Task: estimate the r²SCAN with spin–orbit coupling result for Sr2TiGeO6 (space group Fm-3m).
Answer: r2SCAN-calculated gap including spin-orbit effects 3.15 eV

Q: What does HSE06 with spin–orbit coupling give for hole transport in ordered Hg<sub>0.25</sub>Cd<sub>0.75</sub>Se (space group No. 215)?
A: The maximum power factor divided by relaxation time at 600 K with a Seebeck coefficient magnitude of at least 100 μV/K is 22 ×10¹⁰ W/(m K² s).